DFT results

[r²SCAN] Sr4InBi in Pmmn: ε2 at 0.5 eV excluding the intraband (Drude) term = 14, ε2 at 0.75 eV excluding the intraband (Drude) term = 15, ε2 at 1 eV excluding the intraband (Drude) term = 18, ε2 at 1.25 eV excluding the intraband (Drude) term = 21, ε2 at 1.5 eV excluding the intraband (Drude) term = 20, ε2 at 2 eV excluding the intraband (Drude) term = 13
[r²SCAN] SrLaZn4 in P6/mmm: ε2 at 0.5 eV excluding the intraband (Drude) term = 43, ε2 at 0.75 eV excluding the intraband (Drude) term = 42, ε2 at 1 eV excluding the intraband (Drude) term = 32, ε2 at 1.25 eV excluding the intraband (Drude) term = 21, ε2 at 1.5 eV excluding the intraband (Drude) term = 17, ε2 at 2 eV excluding the intraband (Drude) term = 15